| Crystal | Space group | Theory | Energy of formation [eV/atom] |
|---|---|---|---|
| TaSe2S | P21/m | r2SCAN | -0.78 |